First-principles data

## PtSmGeBr7 (P21/m, #11)
r2SCAN+rVV10 results
volume of the conventional unit cell: 620.6 Å³
number of formula units Z: 2

## C15 ZrZn2 (Fd-3m)
PET-MAD-S 1.6 (machine-learned potential) results
volume of the conventional unit cell (24 atoms): 393.7 Å³
volume per atom: 16.41 Å³